Calculated properties

Formula & Symmetry & Method & Result \\
\hline
W (tungsten) & - & GFN1-xTB (tight binding) & unit cell volume (2 atoms) 34.16 Å³; volume per atom 17.08 Å³ \\
UPdZn₄ & F4̄3m & r2SCAN & unit cell volume 403.6 Å³; number of formula units Z 4 \\